cubic GeAs4S8 (F-43m)
functional: r2SCAN+rVV10
magnetic moment: 0.00 μB per formula unit

monoclinic VSb4 (C2/c)
functional: rMS-RPBEl
remark: doubtful: it relaxed to a cell whose proportions differ from the given one's by over 8%; another spin order may be lower
magnetic moment: 2.80 μB per formula unit

A15 BiNb3
functional: GGA-PBEsol
magnetic moment: 0.00 μB per formula unit

cubic Ra2SbCl (Fm-3m)
functional: HSEsol
magnetic moment: 0.00 μB per formula unit

MgZn2As2 (P-3m1)
functional: HSEsol
magnetic moment: 0.00 μB per formula unit

hexagonal SnSc4N3 (P6_3/mmc)
functional: r²SCAN
magnetic moment: 0.00 μB per formula unit

monoclinic Ni2Co3Fe (P2/m)
functional: optB86b-vdW
remark: another spin order may be lower
magnetic moment: 8.55 μB per formula unit

tetragonal InAlMn2 (P4/mmm)
functional: optB88-vdW
remark: another spin order may be lower
magnetic moment: 5.40 μB per formula unit

tetragonal Ti2Na2Sb2O (I4/mmm)
functional: revTPSS
magnetic moment: 0.45 μB per formula unit

rock-salt YbS (Fm-3m)
functional: r2SCAN+rVV10
magnetic moment: 0.00 μB per formula unit

Y3Sc9Ge4 (P4mm)
functional: r²SCAN
magnetic moment: 0.00 μB per formula unit

rhombohedral GaKBr4 (R3c)
functional: r2SCAN+rVV10
magnetic moment: 0.00 μB per formula unit

hexagonal Sn3Sc5P (P6_3/mcm)
functional: r²SCAN
magnetic moment: 0.00 μB per formula unit

monoclinic AlScBr6 (C2)
functional: r²SCAN
magnetic moment: 0.00 μB per formula unit

tetragonal FeTi10Sb5 (I422)
functional: r²SCAN
magnetic moment: 0.00 μB per formula unit

tetragonal MnTbSi (P4/nmm)
functional: r²SCAN
remark: 4f moments left out
magnetic moment: 0.00 μB per formula unit